DFT results

## tetragonal Ca$_{5}$AuZn$_{4}$ [P4/mmm]
r2SCAN meta-GGA results
ΔE$_{hull}$: 50 meV atom⁻¹
cohesive energy of the solid: 2.32 eV per atom
DOS at E$_{F}$: 0.63 per eV per atom
unrenormalised electronic heat capacity coefficient: 14.8 mJ/(mol K²)
density ρ: 4.52 g/cm3
formation energy with SOC: -0.347 eV per atom

## hexagonal GeNb$_{4}$Se$_{8}$ [P6$_{3}$/mmc]
r2SCAN meta-GGA results
ΔE$_{hull}$: 15 meV atom⁻¹
cohesive energy of the solid: 4.75 eV per atom
DOS at E$_{F}$: 0.35 per eV per atom
unrenormalised electronic heat capacity coefficient: 10.9 mJ/(mol K²)
density ρ: 6.01 g/cm3

## orthorhombic NbPt$_{2}$ [Cmcm]
PBEsol+DMFT results
Sommerfeld parameter γ: 3.963 mJ/(mol K²)

## orthorhombic MgPd$_{2}$Si$_{2}$ [Fmmm]
r2SCAN meta-GGA results
ΔE$_{hull}$: 67 meV atom⁻¹
cohesive energy of the solid: 4.34 eV per atom
DOS at E$_{F}$: 0.34 per eV per atom
unrenormalised electronic heat capacity coefficient: 4.05 mJ/(mol K²)
density ρ: 5.96 g/cm3

## Rb2ReS4 [Pnma]
r2SCAN+rVV10 results
ΔE$_{hull}$: 11 meV atom⁻¹
cohesive energy of the solid: 4.08 eV per atom
DOS at E$_{F}$: 0.43 per eV per atom
unrenormalised electronic heat capacity coefficient: 7.07 mJ/(mol K²)
density ρ: 3.98 g/cm3
formation energy with SOC: -0.937 eV per atom

## L12 Ni3Sn [Pm-3m]
r2SCAN meta-GGA results
lattice vibrational entropy at 50 K: 8.0 J/(mol K)
lattice vibrational entropy at 100 K: 35.6 J/(mol K)
lattice vibrational entropy at 200 K: 87.6 J/(mol K)
lattice vibrational entropy at 298 K: 124.0 J/(mol K)
lattice vibrational entropy at 600 K: 191.2 J/(mol K)
lattice vibrational entropy at 1000 K: 241.6 J/(mol K)
experiment: Ni3Sn (β'): standard entropy = 131.4 J/(mol K) (298 K)

## Ni$_{3}$Bi$_{2}$Te$_{2}$, slab cut parallel to the (001) plane, ~12 Å thick, indexed on the ordered crystal's axes
PBEsol+DMFT results
Sommerfeld parameter γ: 12.775 mJ/(mol K²)

## tetragonal La$_{4}$Ni$_{3}$O$_{8}$ [I4/mmm]
PBEsol+DMFT results
Sommerfeld parameter γ: 27.22 mJ/(mol K²)